{"compound": "K2MnSe2O6", "space_group": "R-3m", "system": "at T = 300 K", "method": "r2SCAN+U", "lattice thermal conductivity κL in the a direction [W/(m·K)]": 1.7, "κL,b [W/(m·K)]": 1.7, "lattice thermal conductivity along the c axis [W/(m·K)]": 0.91}
{"compound": "Ta3AlC2", "space_group": "P63/mmc", "system": "at 600 K", "method": "r2SCAN meta-GGA", "remark": "metallic, and in good metals electrons carry most of the heat; by r2SCAN, their part is 28 W/(m K) at 300 K; the lattice part leaves out scattering by electrons, so may be too high", "κL [W/(m·K)]": 18, "isotopically pure κph [W/(m·K)]": 18, "lattice thermal conductivity of a polycrystal with 100 nm grains [W/(m·K)]": 11, "lattice contribution to the thermal diffusivity [mm²/s]": 6.0, "volumetric specific heat at constant volume [MJ/(m³ K)]": 2.91, "heat-capacity-weighted relative anharmonic linewidth (% of phonon frequency)": 0.67}